Simulation summary

Hf2Co2Ir2InAl (P-4m2) was studied in r2SCAN, where its G-modulus equals 86.6 GPa, its Young's modulus of elasticity equals 226 GPa, its Poisson's ratio ν equals 0.30, its density equals 13.4 g/cm³, its bulk modulus B equals 190 GPa and its A$_{U}$ equals 0.47.